Computed values

r2SCAN+rVV10 shifted to the HSE06 gap run on orthorhombic NpBr2Cl3 (space group Imm2, #44) finished: theoretical excess of the optical onset over the energy gap = 0.08 eV, direct-transition absorption onset at α = 10 × 10⁴ cm⁻¹ = 2.47 eV, coefficient of direct absorption for 589 nm light = 0.42 per μm, ideal solar conversion efficiency of a 0.5 micron thick PV cell without phonon-assisted absorption = 18.7 %
r2SCAN shifted to the HSE06 gap run on orthorhombic Nb2SrS4 (space group Pbcm, #57) finished: theoretical excess of the optical onset over the energy gap = 0.63 eV, direct-transition absorption onset at α = 10 × 10⁴ cm⁻¹ = 1.97 eV, coefficient of direct absorption for 589 nm light = 18 per μm, ideal solar conversion efficiency of a 0.5 micron thick PV cell without phonon-assisted absorption = 16.6 %
r2SCAN shifted to the HSE06 gap run on monoclinic Bi2AgS3F (space group P2_1/m, #11) finished: theoretical excess of the optical onset over the energy gap = 0.68 eV, direct-transition absorption onset at α = 10 × 10⁴ cm⁻¹ = 2.63 eV, coefficient of direct absorption for 589 nm light = 0.59 per μm, ideal solar conversion efficiency of a 0.5 micron thick PV cell without phonon-assisted absorption = 12.1 %
r2SCAN shifted to the HSE06 gap run on monoclinic Rh3Nb2MgSb3 (space group Cc, #9) finished: theoretical excess of the optical onset over the energy gap = 0.39 eV, direct-transition absorption onset at α = 10 × 10⁴ cm⁻¹ = 2.10 eV, coefficient of direct absorption for 589 nm light = 10 per μm, ideal solar conversion efficiency of a 0.5 micron thick PV cell without phonon-assisted absorption = 22.3 %
r2SCAN shifted to the HSE06 gap run on tetragonal CoSr2H5 (space group I4mm, #107) finished: theoretical excess of the optical onset over the energy gap = 0.34 eV, direct-transition absorption onset at α = 10 × 10⁴ cm⁻¹ = 1.28 eV, coefficient of direct absorption for 589 nm light = 11 per μm, ideal solar conversion efficiency of a 0.5 micron thick PV cell without phonon-assisted absorption = 21.4 %
r2SCAN shifted to the HSE06 gap + SOC run on hexagonal LuCsTe2 (space group P6_3/mmc, #194) finished: theoretical excess of the optical onset over the energy gap = 0.96 eV, direct-transition absorption onset at α = 10 × 10⁴ cm⁻¹ = 2.82 eV, coefficient of direct absorption for 589 nm light = 0.00 per μm, ideal solar conversion efficiency of a 0.5 micron thick PV cell without phonon-assisted absorption = 6.3 %
r2SCAN+rVV10 shifted to the HSE06 gap run on rhombohedral PuK6Br8 (space group R-3, #148) finished: theoretical excess of the optical onset over the energy gap = 0.62 eV, direct-transition absorption onset at α = 10 × 10⁴ cm⁻¹ = 2.32 eV, coefficient of direct absorption for 589 nm light = 0.60 per μm, ideal solar conversion efficiency of a 0.5 micron thick PV cell without phonon-assisted absorption = 17.6 %
r2SCAN shifted to the HSE06 gap run on rhombohedral Ir2MgThH6 (space group R-3m, #166) finished: theoretical excess of the optical onset over the energy gap = 0.92 eV, direct-transition absorption onset at α = 10 × 10⁴ cm⁻¹ = 1.99 eV, coefficient of direct absorption for 589 nm light = 17 per μm, ideal solar conversion efficiency of a 0.5 micron thick PV cell without phonon-assisted absorption = 10.3 %